DFT results

Crystal	Space group	Theory	Result
tetragonal Sr5Au2O8	#139	DFT (r2SCAN)	conventional cell volume (Z = 2) 451.5 Å³
K3Nb2AsSe11	Cc	BEEF-vdW	cell volume V (68 atoms) 2063 Å³; volume per atom 30.34 Å³
C4H14Cl2CoN2O6	P21/c	HISS	unit cell volume (58 atoms) 624.0 Å³
orthorhombic TiTaRe2	#47	DFT (r2SCAN)	unit cell volume 62.31 Å³; number of formula units Z 1; volume per atom 15.58 Å³